First-principles data

- Mg13Cd7Zn14SiSe35 (P1): HSEsol volume of the unit cell 1739 Å³, number of formula units Z 1
- PdCu3O3 (#15): r2SCAN+U volume of the unit cell (Z = 4) 350.6 Å³
- Pb4SeS2 (C2/m): GGA-PBEsol volume of the unit cell 759.3 Å³, number of formula units Z 4
- Cr2Se2IBr (Pmmm): r2SCAN+rVV10 volume of the unit cell (12 atoms) 295.4 Å³
- CoPd (P4/mmm): MACE-MPA-0 (machine-learned potential) volume of the unit cell 26.81 Å³, number of formula units Z 1
- Y2TiN3 (Immm): GGA-PBEsol volume of the unit cell 149.4 Å³, number of atoms in the cell 12
- Rh2MnMo (#123): r²SCAN volume of the unit cell 56.92 Å³, number of atoms in the cell 4
- KAu2GeTe4 (I-42m): r²SCAN volume of the unit cell (16 atoms) 499.7 Å³
- CuNiZrTe2 (P3m1): r2SCAN+rVV10 volume of the unit cell 106.6 Å³, number of atoms in the cell 5
- lanthanum lutetium oxide (#148): GGA-PBEsol volume of the unit cell (hexagonal axes) 455.7 Å³, number of atoms in the cell 30
- Zr2TiN4 (Pnma): HSEsol volume of the unit cell (28 atoms) 314.7 Å³
- Al3Te2Se (C2/m): HISS volume of the unit cell 275.4 Å³, number of atoms in the cell 12
- Ga3AlB2N6 (Cm): LDA volume of the unit cell (24 atoms) 299.0 Å³
- orthorhombic Sb2Se3 (Pnma): r2SCAN+rVV10 volume of the unit cell (Z = 4) 556.0 Å³
- GaCuBr4 (#12): vdW-DF-cx volume of the unit cell 297.4 Å³, number of atoms in the cell 12
- plumbous oxide (#225): r²SCAN volume of the unit cell (Z = 4) 141.5 Å³
- GeP (P-3m1): vdW-DF-cx volume of the unit cell 80.30 Å³, number of formula units Z 2, volume per atom 20.07 Å³
- rock-salt europium monotelluride: revPBE volume of the unit cell 290.8 Å³, number of atoms in the cell 8
- rock-salt lanthanum monosulphide: AM05 volume of the unit cell 195.9 Å³, number of atoms in the cell 8, volume per atom 24.48 Å³
- BaTeF6 (#225): HSE06 volume of the unit cell (32 atoms) 810.4 Å³
- AlIn4P3As2 (#8): PET-MAD-S 1.6 (machine-learned potential) volume of the unit cell 513.6 Å³, number of formula units Z 2
- Al5Ni2Ti (#139): r²SCAN volume of the unit cell (Z = 2) 218.7 Å³, volume per atom 13.67 Å³
- PtIrFe6Ti8 (#139): r²SCAN volume of the unit cell (32 atoms) 426.2 Å³
- Rh6WVB2 (#225): r²SCAN volume of the unit cell 528.4 Å³, number of atoms in the cell 40